Calculated properties

DFT-LDA run on RbZrBr3 [P63/mmc] finished: unit cell volume = 285.8 Å³, number of formula units Z = 2, volume per atom = 28.58 Å³
PET-OMAD-S+D3(BJ) (machine-learned potential) run on In2NCl [R3m] finished: unit cell volume (hexagonal axes, Z = 3) = 249.2 Å³, volume per atom = 20.77 Å³
DFT (PBEsol) run on RuCu2 [Fm-3m] finished: unit cell volume = 179.3 Å³, number of formula units Z = 4
OFR2 run on Ba3PtAu2As3 [R32] finished: unit cell volume (hexagonal axes, Z = 3) = 710.8 Å³
GFN1-xTB (tight binding) run on SnSi2Ge3 [F222] finished: unit cell volume = 588.8 Å³, number of atoms in the cell = 24
SevenNet-0 (machine-learned potential) run on UFe2Ge2 [I4/mmm] finished: unit cell volume (10 atoms) = 156.0 Å³, volume per atom = 15.60 Å³
PET-MAD-S 1.6 (machine-learned potential) run on SnGe4STe4 [R3m] finished: unit cell volume (hexagonal axes) = 827.5 Å³, number of atoms in the cell = 30
r2SCAN+rVV10 run on SrSe11O23 [Pc] finished: unit cell volume = 1023 Å³, number of formula units Z = 2, volume per atom = 14.61 Å³
MACE-MPA-0 (machine-learned potential) run on RuCoSi [P4/nmm] finished: unit cell volume (6 atoms) = 72.75 Å³
DFT (r2SCAN) run on LaYCu2S4 [P-3m1] finished: unit cell volume (8 atoms) = 220.3 Å³
r2SCAN+rVV10 run on K2YInCl6 [Fm-3m] finished: unit cell volume (Z = 4) = 1381 Å³
HSEsol run on K4Sb2Br3Cl9 [P-1] finished: unit cell volume = 1127 Å³, number of formula units Z = 2